Calculated properties

Calculations on an O vacancy defect in triclinic Li8 O9 Ta2 (P-1) (site 2i at 0.42 0.36 0.06) with r2SCAN with HSE06 band edges yield a zero phonon line (hole capture at charge +1) of 3.70 eV, a relaxation energy (hole capture at charge +1) of 1.46 eV, a mean phonon energy (hole capture at charge +1) of 66 meV, a lower bound on the Huang Rhys factor (hole capture at charge +1) of 22.3, a classical barrier to nonradiative capture (hole capture at charge +1) of 0.86 eV and an emission peak if radiative (hole capture at charge +1) of 2.24 eV.

Calculations on Zn vacancy in Zn3BeSe4 (P-43m) with r2SCAN with HSE06 band edges (remark: further charges may be stable) yield a zero phonon line (electron capture at charge -1) of 1.86 eV, a relaxation energy (electron capture at charge -1) of 0.37 eV, a mean phonon energy (electron capture at charge -1) of 32 meV, a lower bound on the Huang Rhys factor (electron capture at charge -1) of 11.5, a classical barrier to nonradiative capture (electron capture at charge -1) of 1.49 eV and an emission peak if radiative (electron capture at charge -1) of 1.49 eV.

With HSE, we obtain for a substitutional Rh impurity at the In site in rhombohedral Ga1 In1 O4 Zn1 (R3m) a zero phonon line (electron capture at charge +1) of 2.00 eV, a relaxation energy (electron capture at charge +1) of 0.72 eV, a mean phonon energy (electron capture at charge +1) of 68 meV, a lower bound on the Huang Rhys factor (electron capture at charge +1) of 10.6, a classical barrier to nonradiative capture (electron capture at charge +1) of 0.56 eV and an emission peak if radiative (electron capture at charge +1) of 1.27 eV.

With r2SCAN+rVV10 with HSE06 band edges, we obtain for V on Mg's site in Mg2CdTe3 (Cc) (site 4a at 0 0.08 0) a zero phonon line (electron capture at charge +1) of 1.56 eV, a relaxation energy (electron capture at charge +1) of 0.30 eV, a mean phonon energy (electron capture at charge +1) of 20 meV, a lower bound on the Huang Rhys factor (electron capture at charge +1) of 15.1, a classical barrier to nonradiative capture (electron capture at charge +1) of 1.31 eV and an emission peak if radiative (electron capture at charge +1) of 1.26 eV.

With r2SCAN with HSE06 band edges, we obtain for a substitutional N impurity at the P site in 2-MnP4 (site 2i at 0.4 0.3 0.96) a zero phonon line (hole capture at charge -1) of 1.21 eV, a relaxation energy (hole capture at charge -1) of 0.40 eV, a mean phonon energy (hole capture at charge -1) of 24 meV, a lower bound on the Huang Rhys factor (hole capture at charge -1) of 17.2, a classical barrier to nonradiative capture (hole capture at charge -1) of 0.40 eV and an emission peak if radiative (hole capture at charge -1) of 0.80 eV.

With r2SCAN with HSE06 band edges, we obtain for a Se interstitial in chalcopyrite AgAlSe2 (I-42d) (remark: further charges may be stable) a zero phonon line (electron capture at charge +1) of 1.84 eV, a relaxation energy (electron capture at charge +1) of 0.16 eV, a mean phonon energy (electron capture at charge +1) of 32 meV, a lower bound on the Huang Rhys factor (electron capture at charge +1) of 5.2, a classical barrier to nonradiative capture (electron capture at charge +1) of 4.28 eV and an emission peak if radiative (electron capture at charge +1) of 1.67 eV.

With HSE, we obtain for a substitutional F impurity at the O site in B-Nb2O5 (C2/c) (site 8f at 0.11 0.45 0.97) (remark: further charges may be stable) a zero phonon line (hole capture at charge 0) of 3.65 eV, a relaxation energy (hole capture at charge 0) of 0.83 eV, a mean phonon energy (hole capture at charge 0) of 90 meV, a lower bound on the Huang Rhys factor (hole capture at charge 0) of 9.2, a classical barrier to nonradiative capture (hole capture at charge 0) of 2.42 eV and an emission peak if radiative (hole capture at charge 0) of 2.83 eV.

Calculations on a substitutional Si impurity at the Sb site in weberite-type Ca2Sb2O7 (site 4d at 0.25 0.25 0.75) with r2SCAN with HSE06 band edges (remark: further charges may be stable) yield a zero phonon line (electron capture at charge 0) of 2.38 eV, a relaxation energy (electron capture at charge 0) of 1.43 eV, a mean phonon energy (electron capture at charge 0) of 63 meV, a lower bound on the Huang Rhys factor (electron capture at charge 0) of 22.8, a classical barrier to nonradiative capture (electron capture at charge 0) of 0.16 eV and an emission peak if radiative (electron capture at charge 0) of 0.95 eV.

Calculations on a S interstitial in tetragonal F1 S1 Tb1 (P4/nmm) with r2SCAN with HSE06 band edges yield a zero phonon line (electron capture at charge +1) of 1.44 eV, a relaxation energy (electron capture at charge +1) of 0.49 eV, a mean phonon energy (electron capture at charge +1) of 34 meV, a lower bound on the Huang Rhys factor (electron capture at charge +1) of 14.6, a classical barrier to nonradiative capture (electron capture at charge +1) of 0.46 eV and an emission peak if radiative (electron capture at charge +1) of 0.95 eV.

Calculations on a Te vacancy defect in alpha-GaGeTe with r2SCAN+rVV10 with HSE06 band edges yield a zero phonon line (hole capture at charge -1) of 0.47 eV, a relaxation energy (hole capture at charge -1) of 0.41 eV, a mean phonon energy (hole capture at charge -1) of 10 meV, a lower bound on the Huang Rhys factor (hole capture at charge -1) of 39.3 and a classical barrier to nonradiative capture (hole capture at charge -1) of 0.00 eV.

Calculations on a Bi vacancy defect in cubic Bi12 O20 Si1 (I23) with r2SCAN with HSE06 band edges yield a zero phonon line (electron capture at charge +1) of 2.27 eV, a relaxation energy (electron capture at charge +1) of 1.45 eV, a mean phonon energy (electron capture at charge +1) of 94 meV and a classical barrier to nonradiative capture (electron capture at charge +1) of 0.11 eV.

With r2SCAN with HSE06 band edges, we obtain for N on O's site in SrGeO3 (P-1) (site 2i at 0.31 0.63 0.67) a zero phonon line (electron capture at charge 0) of 2.89 eV, a relaxation energy (electron capture at charge 0) of 1.15 eV, a mean phonon energy (electron capture at charge 0) of 60 meV, a lower bound on the Huang Rhys factor (electron capture at charge 0) of 19.2, a classical barrier to nonradiative capture (electron capture at charge 0) of 0.66 eV and an emission peak if radiative (electron capture at charge 0) of 1.74 eV.